Calculated properties

At the r2SCAN level, CoInPaS3 [Cmcm] shows a mean net atomic charge of Co from Bader analysis of 0.46 e, a mean net atomic charge of In from Bader analysis of 0.73 e, a mean net atomic charge of Pa from Bader analysis of 2.10 e and a mean net atomic charge of S from Bader analysis of -1.10 e.

At the r2SCAN+rVV10 level, La6Ge3I5 [C2/m] shows a mean net atomic charge of La from Bader analysis of 1.57 e, a mean net atomic charge of Ge from Bader analysis of -1.92 e and a mean net atomic charge of I from Bader analysis of -0.73 e.

According to r2SCAN+rVV10, RbScP2S7 [C2] has a mean net atomic charge of Rb from Bader analysis of 0.87 e, a mean net atomic charge of Sc from Bader analysis of 1.87 e, a mean net atomic charge of P from Bader analysis of 1.64 e and a mean net atomic charge of S from Bader analysis of -0.86 e.

At the r2SCAN+rVV10 level, BaC2S2O6F6 [C2/c] shows a mean net atomic charge of Ba from Bader analysis of 1.75 e, a mean net atomic charge of C from Bader analysis of 1.88 e, a mean net atomic charge of S from Bader analysis of 3.45 e, a mean net atomic charge of O from Bader analysis of -1.41 e and a mean net atomic charge of F from Bader analysis of -0.66 e.

At the r2SCAN level, Sn2IF3 [Cmcm] shows a mean net atomic charge of Sn from Bader analysis of 1.51 e, a mean net atomic charge of I from Bader analysis of -0.63 e and a mean net atomic charge of F from Bader analysis of -0.79 e.

At the r2SCAN+rVV10 level, Y4GaI5 [C2/m] shows a mean net atomic charge of Y from Bader analysis of 1.62 e, a mean net atomic charge of Ga from Bader analysis of -2.49 e and a mean net atomic charge of I from Bader analysis of -0.80 e.

According to r2SCAN, Sr3Ni2As3 [Cmcm] has a mean net atomic charge of Sr from Bader analysis of 1.37 e, a mean net atomic charge of Ni from Bader analysis of -0.35 e and a mean net atomic charge of As from Bader analysis of -1.14 e.

At the r2SCAN level, Ta4NiAl [P4/mcc] shows a mean net atomic charge of Ta from Bader analysis of 0.47 e and a mean net atomic charge of Ni from Bader analysis of -1.41 e.

At the r2SCAN+rVV10 level, Cs2CaMgAs2 [P-4m2] shows a mean net atomic charge of Cs from Bader analysis of 0.68 e, a mean net atomic charge of Ca from Bader analysis of 1.36 e, a mean net atomic charge of Mg from Bader analysis of 1.52 e and a mean net atomic charge of As from Bader analysis of -2.12 e.

At the r2SCAN+rVV10 level, Sr(NH3)2Cl2 [C2/m] shows a mean net atomic charge of Sr from Bader analysis of 1.64 e, a mean net atomic charge of N from Bader analysis of -1.22 e, a mean net atomic charge of H from Bader analysis of 0.41 e and a mean net atomic charge of Cl from Bader analysis of -0.81 e.

At the r2SCAN level, Na3InP2 [P21/c] shows a mean net atomic charge of Na from Bader analysis of 0.82 e, a mean net atomic charge of In from Bader analysis of 0.72 e and a mean net atomic charge of P from Bader analysis of -1.59 e.

At the r2SCAN+U+rVV10 level, Na2Ni(C5O5)2·6H2O [P-1] shows a mean net atomic charge of Na from Bader analysis of 0.90 e, a mean net atomic charge of Ni from Bader analysis of 1.38 e, a mean net atomic charge of H from Bader analysis of 0.64 e, a mean net atomic charge of C from Bader analysis of 0.89 e and a mean net atomic charge of O from Bader analysis of -1.23 e.

At the r2SCAN level, Ra3OsO6 [I4/m] shows a mean net atomic charge of Ra from Bader analysis of 1.61 e, a mean net atomic charge of Os from Bader analysis of 2.56 e and a mean net atomic charge of O from Bader analysis of -1.23 e.

At the r2SCAN level, Ti5MoPt4 [P4/mmm] shows a mean net atomic charge of Ti from Bader analysis of 1.42 e, a mean net atomic charge of Mo from Bader analysis of -0.94 e and a mean net atomic charge of Pt from Bader analysis of -1.55 e.

At the r2SCAN level, Y4W2Si3C3 [C2/c] shows a mean net atomic charge of Y from Bader analysis of 1.66 e, a mean net atomic charge of W from Bader analysis of 1.01 e, a mean net atomic charge of Si from Bader analysis of -1.02 e and a mean net atomic charge of C from Bader analysis of -1.86 e.

At the r2SCAN level, Gd4IrIn [F-43m] shows a mean net atomic charge of Gd from Bader analysis of 0.98 e, a mean net atomic charge of Ir from Bader analysis of -2.52 e and a mean net atomic charge of In from Bader analysis of -1.40 e.